First-principles data

NbPd2 (space group Immm), neutral Pd vacancy; r2SCAN with the RPA's correction; formation energy of a neutral Pd vacancy including the random phase approximation correction 2.71 eV
Sc8FeCu2(110) slab (space group C2/m, No. 12), 4.5 Å thick; DFT (PBEsol); surface formation energy 1.3 J m⁻²
PtTe (space group R-3m, No. 166), Na atom occupying a Pt lattice site, substitution level 1/14; r2SCAN+rVV10; a-axis lattice constant 4.006 angstrom; c-axis lattice parameter 20.11 angstrom; average distance from the impurity site to the 6 nearest atoms 2.907 angstrom; lattice volume change on a per-atom basis 1.576 %
HfCoGe(001) slab (space group Pnma, No. 62), terminated by Co over Ge; r2SCAN meta-GGA; local moment on the cobalt atoms nearest the surface 1.81 Bohr magnetons